Simulation summary

## tetragonal Sr2Ir3PtGa4 [P-4m2]
r2SCAN results
formation energy: -0.71 eV per atom

## monoclinic IrNiCu2 [C2/m], -2% biaxial strain in the (100) plane
r2SCAN results
volume: 11.7 Å³ per atom